| formula | symmetry | system | expt. | functional | remark | result |
|---|---|---|---|---|---|---|
| AlDyGe | Cmcm | - | - | DFT-r2SCAN | - | mean Bader basin volume (Dy) 17.4 Å³; mean Bader basin volume (Al) 15.1 Å³; mean Bader basin volume (Ge) 27.8 Å³ |
| Ni2Ge | P63/mmc | +1% biaxial strain in the (11-20) plane | unstrained Ni2Ge (NiAs type, P63/mmc): a = 3.95, c = 5.04 Å (composition may deviate from nominal) | DFT-r2SCAN | - | lattice constant c 5.082 Å; density 9.061 g/cm³; mean distance to the nearest neighbour 2.375 Å; shortest distance from Ge to its first shell of neighbours 2.292 Å; longest distance from Ge to its first shell of neighbours 2.672 Å; strain normal to the (11-20) plane -1.076 % |
| Y3Mg2TiS8 | R-3m | at 300 K | - | DFT-r2SCAN | - | cubic forces at classical thermal displacements percent of harmonic 19; four phonon percent of heat carrying phonons scattering 6; tunnelling percent of conductivity 3 |
| Li₇NbO₆ | R3 | vacancy on the oxygen sublattice, Wyckoff site 9b, x = 0.05, y = 0.68, z = 0.1, growth conditions minimizing the defect formation energy | - | r²SCAN with HSE06 band edges | The perfect crystal gains by a distortion that a defect or a carrier set off in another calculation, so it is probably unstable at 0 K, and these numbers are for the undistorted form | formation energy with Fermi level at valence band top (charge +2) -5.25 eV; formation energy with Fermi level at valence band top (charge +1) -2.00 eV; formation energy with Fermi level at valence band top (charge 0) 2.09 eV; formation energy with Fermi level at valence band top (charge -1) 6.80 eV |
| Br₄Cl₃SeY₃ | P3m1 | - | - | r²SCAN+rVV10 shifted to the HSE06 gap | - | refractive index at long wavelengths 1.90; electronic permittivity 3.62; refractive index at 589 nm 1.96; birefringence at long wavelengths 0.065; birefringence at 589 nm 0.075; Abbe number 23 |
| Ga₂LaMg₂ | I4/mmm | - | - | DFT-r2SCAN | - | field gradient Vzz (La) 7.87 ×10²¹ V/m²; field gradient's asymmetry (La) 0.00; quadrupole coupling size (La) 39.2 MHz; highest NQR line (La) 8.40 MHz; field gradient Vzz (Mg) -0.82 ×10²¹ V/m²; field gradient's asymmetry (Mg) 0.00 |
| BaMn₂P₂ | I4/mmm | for T = 300 K | - | DFT-r2SCAN | - | cubic forces at classical thermal displacements percent of harmonic 19; four phonon percent of heat carrying phonons scattering 11; tunnelling percent of conductivity 1 |
| Ir3Si7 | Im-3m | (111) surface, ending in half a plane of Si over Ir3Si3 | - | DFT-r2SCAN | - | calculated gap at face 0.00 eV |
| B₂Co₃Tm | P6/mmm | - | - | DFT-r2SCAN | - | mean Bader basin volume (Tm) 13.1 Å³; mean Bader basin volume (Co) 11.1 Å³; mean Bader basin volume (B) 8.3 Å³ |
| Nb₀.₂₅Au₀.₇₅ | Im3̄m | random solid solution | - | DFT-r2SCAN | The cell didn't keep the structure that is given, since it was strained by 20%, so its values are those of a distorted form | mixing energy -56.0 meV/atom; interaction parameter -0.299 eV per shared site; density 16.14 g/cm³; volume above Vegard's law 7.7 % |
| HfMn₄Sn | F4̄3m | - | - | DFT-r2SCAN | - | field gradient Vzz (Hf) -6.58 ×10²¹ V/m²; field gradient's asymmetry (Hf) 0.00; quadrupole coupling size (Hf) 536 MHz; highest NQR line (Hf) 115 MHz; field gradient Vzz (Mn) -5.55 ×10²¹ V/m²; field gradient's asymmetry (Mn) 0.50 |
| IrMg₃Pt₂ | Cmmm | - | - | DFT-r2SCAN | - | resistivity times mean free path along worst axis 16.3 ×10⁻¹⁶ Ω m² |